Computed values

Q: What does r2SCAN give for Cl6Li2Tc in C2, monoclinic?
A: The formation energy from the elements is -1.5 eV/atom.

Task: estimate the r2SCAN+rVV10 result for ZnAl2SiP4 in Pmc21.
Answer: decomposition energy (negative if stable) 8 meV per atom

Task: estimate the rev-vdW-DF2 result for Na2S3Zr in Imm2, orthorhombic.
Answer: formation energy from the elements -1.5 eV/atom

Task: estimate the PBEsol+DMFT at 600 K with a fixed double counting, paramagnetic result for Co2TiZn in Fm-3m, cubic (double counting: fixed, kelvin: 600).
Answer: paramagnetic DMFT band gap 0.0 eV, m*/m_DFT from DMFT 1.3, DMFT Sommerfeld coefficient per mole of formula units 2.0 mJ/(mol K²), maximum persistent local magnetic moment along one axis in the paramagnetic state (DMFT) 0.1 Bohr magnetons and maximum DMFT instantaneous local moment √⟨m_z²⟩ 1.62 Bohr magnetons

Task: estimate the PBEsol result for an ultrathin sheet of Br5ClCrV.
Answer: maximum atom-resolved spin moment 2.913 Bohr magnetons

Task: estimate the PBEsol+D3(BJ) result for Ge3N8Si3 in Pm, monoclinic (-2.25% biaxial strain in the (001) plane) (remark: doubtful: it includes the strain energy of another functional's geometry).
Answer: strain-induced change in total energy 15.73 meV per atom

Task: estimate the PBEsol on HSE06 bands + spin-orbit coupling result for YGaN2 in P-4m2 (-3% biaxial strain in the (001) plane) (remark: doubtful).
Answer: spherically averaged electron mobility μ_n (300 K) 303.1 cm²/Vs, 300 K electron mobility averaged within the strain plane 280.2 cm²/Vs, electron mobility perpendicular to the strained plane at room temperature 348.8 cm²/Vs, 300 K hole mobility μ_p, avg. over crystal directions 33.98 cm²/Vs, mean in-plane hole mobility at room temperature (plane of strain) 22.16 cm²/Vs and hole mobility μ_⊥ at room temperature (perpendicular to the strain plane) 57.60 cm²/Vs

Task: estimate the r2SCAN+U result for CoLiO6Si2 in P1, triclinic.
Answer: formation energy from the elements -2.5 eV/atom

Q: What does r2SCAN+U give for CaMoO3 in Pnma, orthorhombic?
A: The computed smallest valence-to-conduction band separation at the same k-point is 1.20 eV.

Q: What does PBEsol+DMFT at 600 K, paramagnetic give for CrO in I4/mmm (double counting: following, kelvin: 600)?
A: The paramagnetic DMFT band gap is 0.0 eV, the maximum persistent local magnetic moment along one axis in the paramagnetic state (DMFT) is 3.8 Bohr magnetons and the maximum DMFT instantaneous local moment √⟨m_z²⟩ is 3.89 Bohr magnetons.

Task: estimate the PBE result for Mg2O13Ta2Ti3 in Pm, monoclinic (no spin).
Answer: D_calc 5.14 g/cm3 and energy of cohesion 6.67 eV/atom

Q: What does r2SCAN give for B6LuMn2 in Immm, orthorhombic?
A: The largest atom-resolved magnetic moment is 1.85 Bohr magnetons, the magnetisation μ_0M is 0.00 T, the spin polarization ratio at the Fermi energy (absolute value) is 0.0 % and the energy of the lowest non-ferromagnetic order relative to the ferromagnetic state is -130 meV per magnetic atom.